Calculated properties

[r2SCAN] titanium molybdenum carbide (TiMo₂C₂) in Pbcn: unit cell volume = 463.2 Å³, number of atoms in the cell = 40, volume per atom = 11.58 Å³
[HSE12] Y2ZnAl in Amm2: unit cell volume (8 atoms) = 194.8 Å³, volume per atom = 24.35 Å³
[PET-MAD-S 1.6+D3(BJ) (machine-learned potential)] CsAu₃SbCl in P3m1 (remark: doubtful: it relaxed to a cell whose proportions differ from the given one's by over 8%): unit cell volume (Z = 1) = 180.9 Å³
[HSE06] Pb₄SeS₂ in C2/m: unit cell volume (Z = 4) = 787.6 Å³, volume per atom = 28.13 Å³
[rVV10] tantalum zirconium carbide (Ta₃ZrC₄) in P6̄m2: unit cell volume = 95.01 Å³, number of atoms in the cell = 8
[r2SCAN] barium lanthanum zirconium oxide (BaLaZr₂O₅) in P4/mmm: unit cell volume = 138.7 Å³, number of formula units Z = 1, volume per atom = 15.41 Å³
[PBEsol] fcc Ni: unit cell volume (4 atoms) = 41.54 Å³
[r2SCAN] TiGeO₄ in I4̄: unit cell volume (12 atoms) = 245.6 Å³, volume per atom = 20.47 Å³